Computed values

According to DFT-PBEsol, orthorhombic Ba₄Nb₁₄O₂₃ (space group Cmmm) has a bulk resistivity at room temperature of 71.0 μΩ-cm.

According to r2SCAN+rVV10 with HSE06 band edges, Mg on Al's site in Cs3Al2Sb3 (space group P21/m) (in the growth that favours it most) (remark: further charges may be stable) has a formation energy at the VBM for charge state +1 of 0.72 eV, a formation energy at the VBM for charge state 0 of 0.61 eV and a formation energy at the VBM for charge state -1 of 0.86 eV.

At the DFT-PBEsol level, chalcopyrite AgAlS₂ (space group I-42d) shows a low-frequency dielectric constant of 8.3.

At the DFT-r2SCAN level, monoclinic KBiIF₃ (space group C2/m) shows an electron effective mass m_n* (density of states) of 2.6 mₑ, an effective density of states in the conduction band at 300 K of 1e+20 per cm³, an energy separation between the two lowest conduction bands of 0.15 eV, a m_h* of 0.96 mₑ, a m*_DOS,h of 2.9 mₑ and an effective density of states at the valence band edge at 300 K of 1.2e+20 per cm³.

According to DFT-r2SCAN, V(Sn)-mediated La(Sn) diffusion in tetragonal SnO₂ (space group P4₂/mnm) (rutile, -5 charge state) (remark: The guest and the vacancy have formal charges of one sign, so they may repel, and be kept together only by the definition) has a [0 0 1] migration barrier of 3.54 eV, a max. E_TS over solute jumps of 1.18 eV and an upper bound for the barrier height of long-range 3-D migration of 4.11 eV.

At the r2SCAN+rVV10 level, cubic Fr₂LuAgBr₆ (space group Fm-3m) shows a mean Fr Bader volume of 43.0 Å^3, a mean Ag Bader volume of 19.4 Å^3, a mean Lu Bader volume of 13.9 Å^3 and a mean Br Bader volume of 37.2 Å^3.

According to DFT-r2SCAN, hexagonal CaNiCu₄ (space group P-6m2) (remark: metallic, and in good metals electrons carry most of the heat) has an electronic thermal conductivity κ_e at 300 K estimated using the Wiedemann-Franz law of 100 W/m·K, a K/μ of 2.19, a longitudinal elastic wave velocity (v_l) of 5.16 km s⁻¹, a transverse wave speed c_T of 2.75 km s⁻¹, an average speed of sound of 3.07 km s⁻¹, a Θ_D of 376 K and a κ_L,min of 1.0 W/m·K.

At the r2SCAN+rVV10 level, orthorhombic TlCuNpSe₃ (space group Cmcm) shows an energy above hull (E_hull) of 0.0 meV per atom, a cohesive energy of the solid of 4.30 eV atom⁻¹, a mass density of 8.00 g cm⁻³ and a ΔE_f with SOC of -1.019 eV atom⁻¹.